{"compound": "MnFeCo2(111) surface", "space_group": "P4/mmm", "method": "r²SCAN", "vacuum work function [eV]": 4.72}
{"compound": "Ba3Au2In4(100) surface", "space_group": "C2/m", "system": "terminated by half a layer of In, with Ba beneath", "method": "r²SCAN", "vacuum work function [eV]": 2.62}
{"compound": "Zr3Si(001) surface", "space_group": "P4_2/n", "method": "GGA-PBEsol", "vacuum work function [eV]": 3.84}
{"compound": "zinc germanium arsenide(10-11) surface", "space_group": "R3m", "system": "As-terminated, with Ge beneath", "method": "r²SCAN", "vacuum work function [eV]": 5.23}